Q: What does HSE06 hybrid DFT give for CaBe3F8 (C2)?
A: The magnetic moment is 0.00 μB per formula unit.

Q: What does HSE06 hybrid DFT give for Hf2VSe4S2 (C2/m) (remark: another spin order may be lower)?
A: The magnetic moment is 1.00 μB per formula unit.

Task: estimate the r2SCAN meta-GGA result for NiAs-type FeSb (P63/mmc).
Answer: magnetic moment 0.00 μB per formula unit

Task: estimate the r2SCAN meta-GGA result for AuPdLa (Cmcm).
Answer: magnetic moment 0.00 μB per formula unit

Task: estimate the r2SCAN meta-GGA result for Ru2PbSrO6 (I-42m) (remark: another spin order may be lower).
Answer: magnetic moment 4.04 μB per formula unit

Task: estimate the r2SCAN+rVV10 result for GaCl (Cmcm).
Answer: magnetic moment 0.00 μB per formula unit

Task: estimate the r2SCAN meta-GGA result for SrB6 (Pm-3m).
Answer: magnetic moment 0.00 μB per formula unit

Task: estimate the DFT-LDA result for Fe10AlGa5 (Immm) (remark: another spin order may be lower).
Answer: magnetic moment 18.64 μB per formula unit

Task: estimate the r2SCAN meta-GGA result for AgMg3Sr2As4 (P3m1).
Answer: magnetic moment 0.00 μB per formula unit

Q: What does r2SCAN meta-GGA give for Ru2PtGa4 (I4/mmm)?
A: The magnetic moment is 0.00 μB per formula unit.

Q: What does r2SCAN meta-GGA give for PtO(OH)2 (P212121)?
A: The magnetic moment is 0.00 μB per formula unit.

Task: estimate the GGA-PBE result for Ag3MnNi4 (I4/mmm) (remark: another spin order may be lower).
Answer: magnetic moment 5.31 μB per formula unit

Q: What does r2SCAN meta-GGA give for HgCa6SI6Cl6 (R-3)?
A: The magnetic moment is 0.00 μB per formula unit.

Q: What does r2SCAN+rVV10 give for Sc2HfS5 (C2/m)?
A: The magnetic moment is 0.00 μB per formula unit.

Task: estimate the HSE06 hybrid DFT result for FeCoPtNi (R3m) (remark: another spin order may be lower).
Answer: magnetic moment 6.28 μB per formula unit

Task: estimate the r2SCAN meta-GGA result for Al2Hg2Pd2Ni (Cmmm).
Answer: magnetic moment 0.00 μB per formula unit